First-principles data

Compound	Symmetry	Theory	Unit cell volume [Å³]	Number of formula units Z
Zr2TiSnS8	C2/m	PBE	560.6	2